InCsGeCl6 (P312, #149) was studied in r²SCAN + spin-orbit coupling, where its r2SCAN+SOC band gap equals 3.31 eV.

Within r²SCAN + spin-orbit coupling, Na3K5Br8 (R-3m, #166) is found to have a r2SCAN+SOC band gap of 4.85 eV.

BiTlSeCl2 (Cmcm, #63) was studied in r²SCAN + spin-orbit coupling, where its r2SCAN+SOC band gap equals 0.00 eV.

Within r²SCAN + spin-orbit coupling, C10H8BrNO3 (P21) is found to have a r2SCAN+SOC band gap of 2.90 eV.

Ag2AlF5 (Cmcm) was studied in r²SCAN + spin-orbit coupling, where its r2SCAN+SOC band gap equals 2.10 eV.

Within r²SCAN + spin-orbit coupling, TiCsSe3 (P-1, #2) is found to have a r2SCAN+SOC band gap of 0.94 eV.

Within r²SCAN + spin-orbit coupling, Li2HfI6 (R-3) is found to have a r2SCAN+SOC band gap of 2.06 eV.

PdS2O8 (C2/m, #12) was studied in r²SCAN + spin-orbit coupling, where its r2SCAN+SOC band gap equals 1.59 eV.